{"formula": "CdZnO2", "sg": "I-42d", "xc": "DFT-r2SCAN", "magnetic moment [μB per formula unit]": 0.00}
{"formula": "cubic Laves phase uranium dialuminide", "xc": "TM", "remark": "other calculations of this phase find no net moment", "net moment m per formula unit [μ_B]": 2.51}
{"formula": "ScBC", "sg": "Cmcm", "xc": "DFT-r2SCAN", "net moment [μB/formula unit]": 0.00}
{"formula": "Mn3Fe3Cu2", "sg": "Pmmm", "xc": "DFT-r2SCAN", "remark": "the magnetic order is undecided", "total spin moment [μB/formula unit]": 11.3}
{"formula": "MgHg2Cd2Se5", "sg": "C2", "xc": "r2SCAN+rVV10", "magnetic moment [μB/formula unit]": 0.00}
{"formula": "rutile nickel fluoride", "xc": "B3LYP", "remark": "in its own antiferromagnetic order", "magnetic moment [μB per formula unit]": 0.00}
{"formula": "Zr3Rh4", "sg": "R-3", "xc": "DFT-r2SCAN", "magnetic moment [μB/formula unit]": 0.00}
{"formula": "LiSc4Ru2Al", "sg": "P4/mmm", "xc": "DFT-r2SCAN", "magnetic moment per formula unit [μB]": 0.00}
{"formula": "Pt5NiP", "sg": "P4/mmm", "xc": "DFT-PBEsol", "total magnetic moment [μB/formula unit]": 0.00}
{"formula": "Y2Co5Ni5", "sg": "Pmmm", "xc": "DFT-r2SCAN", "total spin moment [μB/formula unit]": 10.1}
{"formula": "uranium trisilicide", "sg": "Pm-3m", "xc": "PBE+D3", "total magnetic moment [μB per formula unit]": 0.00}
{"formula": "K4Mo3O10(OH)2", "sg": "P1", "xc": "DFT-r2SCAN", "net moment m per formula unit [μ_B]": 0.00}
{"formula": "Y4PoTe5", "sg": "F222", "xc": "r2SCAN+rVV10", "magnetic moment per formula unit [μB]": 0.00}
{"formula": "Cu3AlNi2", "sg": "P3m1", "xc": "DFT (LDA)", "remark": "doubtful", "magnetic moment per formula unit [μB]": 0.20}
{"formula": "La3Cu2Sn2", "sg": "Immm", "xc": "r2SCAN+rVV10", "M_tot [μB per formula unit]": 0.82}
{"formula": "B2 scandium antimonide", "xc": "DFT-r2SCAN", "magnetic moment per formula unit [μB]": 0.00}
{"formula": "La2ZnO2", "sg": "I4/mmm", "xc": "DFT-r2SCAN", "total magnetic moment per formula unit [μB]": 0.00}
{"formula": "SnCu3O4", "sg": "Pc", "xc": "DFT-PBEsol", "remark": "another spin order may be lower", "M_tot [μB per formula unit]": 1.04}
{"formula": "strontium iron tungstate", "sg": "Fm-3m", "xc": "DFT-r2SCAN", "remark": "another spin order may be lower", "magnetic moment per formula unit [μB]": 4.0}
{"formula": "Li2CuW2O8", "sg": "P-1", "xc": "DFT-r2SCAN", "remark": "other calculations of this phase find no net moment", "total spin moment [μB/formula unit]": 1.00}
{"formula": "Ni6SnTe2", "sg": "I4mm", "xc": "DFT-PBEsol", "net moment m per formula unit [μ_B]": 0.00}
{"formula": "Be8GaSn7As16", "sg": "I-4", "xc": "r2SCANh", "magnetic moment per formula unit [μB]": 0.00}
{"formula": "Co2In3", "sg": "C2/m", "xc": "DFT-r2SCAN", "magnetic moment [μB per formula unit]": 0.00}
{"formula": "YB", "sg": "R-3m", "xc": "r2SCAN+rVV10", "remark": "the magnetic order is undecided", "magnetic moment [μB per formula unit]": 0.11}